DFT results

We ran PET-OMAD-S (machine-learned potential) on Na<sub>3</sub>As (sodium arsenide) (space group #221) and found that its lowest zone-centre optic mode frequency (negative when imaginary) is 58.48 cm-1.
We ran r2SCAN on Y<sub>3</sub>Mg<sub>3</sub>RhCuAl (space group #174) and found that its electric field gradient V<sub>zz</sub> at Rh is 12.3 ×10²¹ V/m², its η of the EFG at Rh is 0.00, its electric field gradient V<sub>zz</sub> at Cu is 2.11 ×10²¹ V/m², its η of the EFG at Cu is 0.00, its size of the Cu NMR quadrupolar coupling C<sub>Q</sub> is 11.2 MHz and its highest-frequency Cu NQR line is 5.60 MHz.
We ran PET-OMat-S (machine-learned potential) on In<sub>4</sub>P<sub>2</sub>AsSb (space group #156) (remark: without LO-TO splitting) and found that its highest-frequency Γ mode without LO–TO splitting is 293 cm-1.
When OF<sub>2</sub> (oxygen difluoride) (space group #62) (at 8 GPa) is calculated with HSE06+D3(BJ), the calculated E<sub>g</sub>^dir is 5.000 eV.
We ran PBEsol on Al<sub>6</sub>NP<sub>5</sub> (space group #156) and found that its lowest zone-centre optic mode frequency (negative when imaginary) is 61.57 cm-1.
We ran r2SCAN+rVV10 on Mn<sub>2</sub>GeSe<sub>5</sub> (space group #147) and found that its E<sub>f</sub> is -0.57 eV atom⁻¹.
When YPt<sub>2</sub>Si (space group #62) is calculated with r2SCAN, the mass density is 12.07 g cm⁻³, the energy relative to the most stable decomposition products is -3 meV atom⁻¹, the atomization energy per atom is 6.28 eV atom⁻¹ and the electronic density of states at the Fermi level N(E<sub>F</sub>) is 0.37 per eV per atom.
We ran HSE06 on ordered In<sub>0.8</sub>Ga<sub>0.2</sub>Br (space group #87) and found that its calculated bandgap is 1.87 eV.
We ran r2SCAN on Sr<sub>2</sub>Mg<sub>3</sub>Au<sub>4</sub>Al (space group #115) and found that its calculated bandgap is 0.00 eV.
We ran r2SCAN on FrLiCO3 (space group P21/c) and found that its electric field gradient V<sub>zz</sub> at Fr is 13.7 ×10²¹ V/m², its η of the EFG at Fr is 0.78, its electric field gradient V<sub>zz</sub> at Li is -0.061 ×10²¹ V/m², its η of the EFG at Li is 0.81, its size of the Li NMR quadrupolar coupling C<sub>Q</sub> is 0.059 MHz and its highest-frequency Li NQR line is 0.032 MHz.
We ran r2SCAN with HSE06 band edges on S<sub>i</sub> in Mg<sub>2</sub>HgS<sub>3</sub> (space group #43) (remark: further charges may be stable) and found that its E<sub>ZPL</sub> (electron capture, initial charge +2) is 1.87 eV and its classical NMP barrier (e⁻ capture, initial charge state +2) is 0.00 eV.
When Im-3m Nb(110) on Pm-3m TbMg(110) is calculated with r2SCAN+rVV10, the W<sub>sep</sub> is 2.86 J m⁻², the shortest distance across the interface is 3.02 angstrom and the work function of the film minus that of the substrate is 1.03 eV.
We ran vdW-DF3-opt1 on a (110)-oriented LaYAl<sub>2</sub> surface (space group #123) (5.2 Å thick layer) (remark: doubtful: it includes the strain energy of another functional's geometry) and found that its surface energy is 1.14 J m⁻².
When KBaUCl6 (space group P-31c) is calculated with r2SCAN+U, the E<sub>f</sub> is -2.44 eV atom⁻¹.
When Li<sub>4</sub>Ba<sub>3</sub>Sb<sub>4</sub> (space group #71) is calculated with r2SCAN+rVV10, the bulk modulus K is 35 GPa.
When BaYAu<sub>2</sub>Sb<sub>2</sub> (space group #164) is calculated with r2SCAN+rVV10, the (ρλ)_max (worst transport axis) is 159 ×10⁻¹⁶ Ω m².